YNi3Si2 [P6/mmm] by WC -> mean density of states in a window of roughly ±0.4 eV centred on EF 0.654 states/eV per atom
VTiO₄ [I4̄m2, #119] by DFT (r2SCAN) -> mean density of states in a window of roughly ±0.4 eV centred on EF 0.431 states/eV per atom, near-EF spin polarization 99.06 %, largest single-site spin moment (m_max) 1.047 μB, enthalpy of mixing ΔH_mix from the I41/amd end members TiO₂ and VO₂ 31.82 meV per atom
Al₂Cr₅CN₂ [R3̄m, #166], spins alternating (11-20) planes by hybrid DFT (HSE06) -> mean density of states in a window of roughly ±0.4 eV centred on EF 0.267 states/eV per atom, largest single-site spin moment (m_max) 2.456 μB
GaInW₂O₈ [Imm2, #44], at 1.5 GPa by DFT (r2SCAN) -> mean density of states in a window of roughly ±0.4 eV centred on EF 0.440 states/eV per atom